Formula & Space group & Method & Result \\
\hline
ZnHg3Te4 & P-43m & r2SCAN & cell volume 269.5 Å³; number of atoms in the cell 8; volume per atom 33.68 Å³ \\
Si3GeO8 & Pmmm & r2SCAN & cell volume V 98.01 Å³; number of formula units Z 1 \\
CuNaClI & P4/mmm & PBE & cell volume V 100.2 Å³; number of atoms in the cell 4 \\
GaZnPS & R3m & r²SCAN+rVV10 & cell volume V (hexagonal axes) 237.5 Å³; number of atoms in the cell 12 \\
La$_{4}$BaS$_{6}$ & Cmcm & r²SCAN+rVV10 & conventional cell volume 1214 Å³; number of atoms in the cell 44; volume per atom 27.59 Å³ \\
Sc$_{32}$GeSb$_{31}$ & Im-3m & r2SCAN & unit cell volume (Z = 2) 3022 Å³ \\
Ge3Si3N8 & R3 & PET-MAD-S 1.6 (machine-learned potential) & unit-cell volume (hexagonal axes, 42 atoms) 435.0 Å³ \\
NaSrCuF6 & P312 & r2SCAN & unit cell volume (9 atoms) 129.6 Å³ \\
IrMgCsCl$_{6}$ & P312 & vdW-DF-cx & cell volume V 263.6 Å³; number of formula units Z 1 \\
MoW3O8 & Pm-3m & PBEsol & unit cell volume 118.5 Å³; number of atoms in the cell 12; volume per atom 9.873 Å³ \\
alpha-Co$_{2}$Si & - & SevenNet-0 (machine-learned potential) & cell volume 128.0 Å³; number of formula units Z 4 \\
Ir$_{6}$OsMn$_{6}$ & I4mm & r2SCAN & volume of the conventional unit cell (Z = 2) 354.6 Å³ \\